DFT results

DFT (r2SCAN) run on MgSiO₃ on a 1L-WSe₂ substrate (remark: a learned potential made the glass; this method failed its lab check) finished: insulator density = 2.592 g/cm³, insulator's optical permittivity = 2.401
DFT (r2SCAN) run on Ga₀.₉Nb₀.₁O₁.₆ on a GaN substrate (remark: a learned potential made the glass) finished: insulator density = 4.768 g/cm³, insulator's optical permittivity = 3.404
DFT (r2SCAN) run on Ga₀.₆Ba₀.₄O₁.₃ on a GaN substrate (remark: a learned potential made the glass) finished: insulator density = 4.870 g/cm³, insulator's optical permittivity = 3.148